{"compound": "KCu2AsS3", "space_group": "P-1, triclinic", "method": "r²SCAN shifted to the HSE06 gap", "calculated offset of the absorption onset above the band gap [eV]": 0.07, "threshold energy for direct absorption of 10 per micrometer [eV]": 2.62, "direct optical absorption coefficient α at λ = 589 nm [per μm]": 0.00, "ideal PCE at 0.5 μm absorber thickness (direct transitions only) [%]": 16.9}
{"compound": "Ba3GeSe4", "space_group": "Pmn21", "method": "r²SCAN+rVV10 shifted to the HSE06 gap", "calculated offset of the absorption onset above the band gap [eV]": 0.02, "threshold energy for direct absorption of 10 per micrometer [eV]": 3.27, "direct optical absorption coefficient α at λ = 589 nm [per μm]": 0.00, "ideal PCE at 0.5 μm absorber thickness (direct transitions only) [%]": 8.5}
{"compound": "MgInMoO4", "space_group": "Imma, orthorhombic", "method": "r²SCAN+U shifted to the HSE06 gap", "calculated offset of the absorption onset above the band gap [eV]": 1.37, "threshold energy for direct absorption of 10 per micrometer [eV]": 4.34, "direct optical absorption coefficient α at λ = 589 nm [per μm]": 0.00, "ideal PCE at 0.5 μm absorber thickness (direct transitions only) [%]": 3.0}
{"compound": "K2Sc2ZrSe6", "space_group": "C2/m, monoclinic", "method": "r²SCAN+rVV10 shifted to the HSE06 gap", "calculated offset of the absorption onset above the band gap [eV]": 0.71, "threshold energy for direct absorption of 10 per micrometer [eV]": 2.63, "direct optical absorption coefficient α at λ = 589 nm [per μm]": 0.00, "ideal PCE at 0.5 μm absorber thickness (direct transitions only) [%]": 7.6}
{"compound": "Bi2GaSe4Cl", "space_group": "C2/m", "method": "r²SCAN+rVV10 shifted to the HSE06 gap", "calculated offset of the absorption onset above the band gap [eV]": 0.36, "threshold energy for direct absorption of 10 per micrometer [eV]": 2.36, "direct optical absorption coefficient α at λ = 589 nm [per μm]": 2.0, "ideal PCE at 0.5 μm absorber thickness (direct transitions only) [%]": 21.3}
{"compound": "ZnV3O8", "space_group": "Cm", "method": "r²SCAN+U shifted to the HSE06 gap", "calculated offset of the absorption onset above the band gap [eV]": 0.23, "threshold energy for direct absorption of 10 per micrometer [eV]": 1.92, "ideal PCE at 0.5 μm absorber thickness (direct transitions only) [%]": 21.0}
{"compound": "Na3Er3TeS8", "space_group": "R-3m, rhombohedral", "method": "r²SCAN shifted to the HSE06 gap", "remark": "4f levels left out", "calculated offset of the absorption onset above the band gap [eV]": 0.24, "threshold energy for direct absorption of 10 per micrometer [eV]": 2.75, "direct optical absorption coefficient α at λ = 589 nm [per μm]": 0.00, "ideal PCE at 0.5 μm absorber thickness (direct transitions only) [%]": 8.5}
{"compound": "LaCuSnS3", "space_group": "P21/m, monoclinic", "method": "r²SCAN shifted to the HSE06 gap", "calculated offset of the absorption onset above the band gap [eV]": 0.44, "threshold energy for direct absorption of 10 per micrometer [eV]": 3.11, "direct optical absorption coefficient α at λ = 589 nm [per μm]": 0.00, "ideal PCE at 0.5 μm absorber thickness (direct transitions only) [%]": 9.8}
{"compound": "Ta2RhIrGe2", "space_group": "Pm, monoclinic", "method": "r²SCAN shifted to the HSE06 gap", "calculated offset of the absorption onset above the band gap [eV]": 0.71, "threshold energy for direct absorption of 10 per micrometer [eV]": 2.61, "direct optical absorption coefficient α at λ = 589 nm [per μm]": 0.043, "ideal PCE at 0.5 μm absorber thickness (direct transitions only) [%]": 10.9}
{"compound": "Ba2PtPuO6", "space_group": "C2/m, monoclinic", "method": "r²SCAN shifted to the HSE06 gap", "calculated offset of the absorption onset above the band gap [eV]": 0.11, "threshold energy for direct absorption of 10 per micrometer [eV]": 1.30, "direct optical absorption coefficient α at λ = 589 nm [per μm]": 17, "ideal PCE at 0.5 μm absorber thickness (direct transitions only) [%]": 29.1}
{"compound": "RbBaNbSe4", "space_group": "P21/m, monoclinic", "method": "r²SCAN+rVV10 shifted to the HSE06 gap", "calculated offset of the absorption onset above the band gap [eV]": 0.27, "threshold energy for direct absorption of 10 per micrometer [eV]": 2.94, "direct optical absorption coefficient α at λ = 589 nm [per μm]": 0.00, "ideal PCE at 0.5 μm absorber thickness (direct transitions only) [%]": 6.9}
{"compound": "RbK2LiPb4", "space_group": "Cmcm, orthorhombic", "method": "r²SCAN shifted to the HSE06 gap + SOC", "calculated offset of the absorption onset above the band gap [eV]": 0.15, "threshold energy for direct absorption of 10 per micrometer [eV]": 1.04, "direct optical absorption coefficient α at λ = 589 nm [per μm]": 42, "ideal PCE at 0.5 μm absorber thickness (direct transitions only) [%]": 12.3}